Simulation summary

CHfN2Ti3 in P1, triclinic (uniaxial strain ∥ [100]: -1.6%) was studied in DFT-HSE06, where its theoretical energy gap equals 0.00 eV. Within optB88-vdW, PtSSe5Sn2 in P3m1, trigonal (4 GPa) is found to have a theoretical energy gap of 0.00 eV. A chemically disordered alloy of LaV0.625Sc0.375O3 in P2_1/c, monoclinic was studied in DFT-HSE06, where its theoretical energy gap equals 2.72 eV. AuF6HK2 in P-1, triclinic was studied in DFT-HSE06, where its theoretical energy gap equals 4.72 eV. Within DFT-r2SCAN, SrCuTeF in P4/nmm is found to have a theoretical energy gap of 1.84 eV. Within DFT-r2SCAN, MnFeAl2 in P4/mmm is found to have a theoretical energy gap of 0.00 eV. Within HSE12, a freestanding sheet of Br3LiSn in Cmc2_1, orthorhombic (2-layer) is found to have a theoretical energy gap of 3.85 eV. CdPuSb2 in P4/nmm, tetragonal was studied in r2SCAN+rVV10, where its theoretical energy gap equals 0.00 eV.